Computed values

compound & space group & method & result \\
\hline
triclinic MgSO$_{4}$·11H$_{2}$O & P$\bar{1}$, #2 & r2SCAN+rVV10 & mean Bader effective charge Q$_{B}$ of Mg 1.78 e; mean Bader effective charge Q$_{B}$ of H 0.64 e; mean Bader effective charge Q$_{B}$ of S 4.08 e; mean Bader effective charge Q$_{B}$ of O -1.32 e \\
orthorhombic AlGaV$_{6}$ & Amm2, #38 & r²SCAN & mean Bader effective charge Q$_{B}$ of V 0.24 e; mean Bader effective charge Q$_{B}$ of Ga -1.07 e; mean Bader effective charge Q$_{B}$ of Al -0.35 e \\
CuAuSb4 & P21/c & r²SCAN & mean Bader effective charge Q$_{B}$ of Cu -0.10 e; mean Bader effective charge Q$_{B}$ of Au -0.69 e; mean Bader effective charge Q$_{B}$ of Sb 0.20 e \\
rhombohedral Br$_{12}$Ca$_{7}$Po & R$\bar{3}$, #148 & r2SCAN+rVV10 & mean Bader effective charge Q$_{B}$ of Ca 1.55 e; mean Bader effective charge Q$_{B}$ of Po -1.36 e; mean Bader effective charge Q$_{B}$ of Br -0.79 e \\
rhombohedral Mg$_{2}$O$_{6}$SbV & R3, #146 & r²SCAN & mean Bader effective charge Q$_{B}$ of Mg 1.76 e; mean Bader effective charge Q$_{B}$ of V 1.97 e; mean Bader effective charge Q$_{B}$ of Sb 3.02 e; mean Bader effective charge Q$_{B}$ of O -1.42 e \\
triclinic F$_{5}$OTiTl$_{3}$ & P1, #1 & r²SCAN & mean Bader effective charge Q$_{B}$ of Tl 0.86 e; mean Bader effective charge Q$_{B}$ of Ti 2.41 e; mean Bader effective charge Q$_{B}$ of O -1.09 e; mean Bader effective charge Q$_{B}$ of F -0.78 e \\
monoclinic Ca$_{2}$MnN$_{2}$ & C2/m, #12 & r²SCAN & mean Bader effective charge Q$_{B}$ of Ca 1.41 e; mean Bader effective charge Q$_{B}$ of Mn 0.64 e; mean Bader effective charge Q$_{B}$ of N -1.73 e \\
monoclinic AlGaLa & C2/m, #12 & r²SCAN & mean Bader effective charge Q$_{B}$ of La 1.26 e; mean Bader effective charge Q$_{B}$ of Ga -1.57 e; mean Bader effective charge Q$_{B}$ of Al 0.31 e \\
tetragonal Ca$_{2}$Ge$_{4}$IrRh$_{3}$ & P$\bar{4}$m2, #115 & r²SCAN & mean Bader effective charge Q$_{B}$ of Ca 1.44 e; mean Bader effective charge Q$_{B}$ of Rh -0.61 e; mean Bader effective charge Q$_{B}$ of Ir -0.95 e; mean Bader effective charge Q$_{B}$ of Ge -0.02 e \\
triclinic O$_{7}$PTi$_{2}$V & P1, #1 & r2SCAN+U & mean Bader effective charge Q$_{B}$ of Ti 2.20 e; mean Bader effective charge Q$_{B}$ of V 1.62 e; mean Bader effective charge Q$_{B}$ of P 3.89 e; mean Bader effective charge Q$_{B}$ of O -1.42 e \\
MgAgAu & Imm2 & r²SCAN & mean Bader effective charge Q$_{B}$ of Mg 1.61 e; mean Bader effective charge Q$_{B}$ of Ag -0.47 e; mean Bader effective charge Q$_{B}$ of Au -1.14 e \\
trigonal BaO$_{8}$P$_{2}$Ti & P$\bar{3}$m1, #164 & r²SCAN & mean Bader effective charge Q$_{B}$ of Ba 1.72 e; mean Bader effective charge Q$_{B}$ of Ti 2.48 e; mean Bader effective charge Q$_{B}$ of P 3.90 e; mean Bader effective charge Q$_{B}$ of O -1.50 e \\
BaInAlF6 & P3m1 & r²SCAN & mean Bader effective charge Q$_{B}$ of Ba 1.76 e; mean Bader effective charge Q$_{B}$ of In 0.94 e; mean Bader effective charge Q$_{B}$ of Al 2.63 e; mean Bader effective charge Q$_{B}$ of F -0.89 e \\
YMnSi2 & Cmcm & r²SCAN & mean Bader effective charge Q$_{B}$ of Y 1.64 e; mean Bader effective charge Q$_{B}$ of Mn 0.11 e; mean Bader effective charge Q$_{B}$ of Si -0.87 e \\
monoclinic CuO$_{6}$V$_{2}$ & C2/c, #15 & r2SCAN+U & mean Bader effective charge Q$_{B}$ of Cu 1.35 e; mean Bader effective charge Q$_{B}$ of V 2.32 e; mean Bader effective charge Q$_{B}$ of O -1.00 e \\
trigonal MoS$_{2}$Se$_{6}$W$_{3}$ & P3m1, #156 & r2SCAN+rVV10 & mean Bader effective charge Q$_{B}$ of W 1.27 e; mean Bader effective charge Q$_{B}$ of Mo 1.05 e; mean Bader effective charge Q$_{B}$ of Se -0.56 e; mean Bader effective charge Q$_{B}$ of S -0.75 e \\
tetragonal Br$_{6}$Cs$_{2}$SnSr & P4/mmm, #123 & r2SCAN+rVV10 & mean Bader effective charge Q$_{B}$ of Cs 0.89 e; mean Bader effective charge Q$_{B}$ of Sr 1.56 e; mean Bader effective charge Q$_{B}$ of Sn 1.20 e; mean Bader effective charge Q$_{B}$ of Br -0.76 e \\
Zn2MnCl6 & C2/c & r2SCAN+U+rVV10 & mean Bader effective charge Q$_{B}$ of Zn 1.18 e; mean Bader effective charge Q$_{B}$ of Mn 1.47 e; mean Bader effective charge Q$_{B}$ of Cl -0.64 e \\
HoPtSn & P-62m & r²SCAN & mean Bader effective charge Q$_{B}$ of Ho 1.66 e; mean Bader effective charge Q$_{B}$ of Pt -1.74 e; mean Bader effective charge Q$_{B}$ of Sn 0.08 e \\
orthorhombic BiCu$_{3}$Se$_{4}$ & Pmn2$_{1}$, #31 & r²SCAN & mean Bader effective charge Q$_{B}$ of Bi 1.03 e; mean Bader effective charge Q$_{B}$ of Cu 0.46 e; mean Bader effective charge Q$_{B}$ of Se -0.60 e \\
tetragonal Ca$_{2}$MgSr & P4mm, #99 & r²SCAN & mean Bader effective charge Q$_{B}$ of Sr 1.03 e; mean Bader effective charge Q$_{B}$ of Ca 0.38 e; mean Bader effective charge Q$_{B}$ of Mg -1.79 e \\
tetragonal CrIn$_{4}$Pd$_{15}$ & P4/mmm, #123 & r²SCAN & mean Bader effective charge Q$_{B}$ of Cr 1.04 e; mean Bader effective charge Q$_{B}$ of Pd -0.30 e; mean Bader effective charge Q$_{B}$ of In 0.85 e \\
Ba3Cu2Zn2P4 & P-3m1 & r²SCAN & mean Bader effective charge Q$_{B}$ of Ba 1.30 e; mean Bader effective charge Q$_{B}$ of Cu -0.01 e; mean Bader effective charge Q$_{B}$ of Zn 0.62 e; mean Bader effective charge Q$_{B}$ of P -1.29 e \\
C13H15NO3 & Cc & r2SCAN+rVV10 & mean Bader effective charge Q$_{B}$ of C 0.31 e; mean Bader effective charge Q$_{B}$ of H 0.06 e; mean Bader effective charge Q$_{B}$ of O -1.21 e; mean Bader effective charge Q$_{B}$ of N -1.32 e \\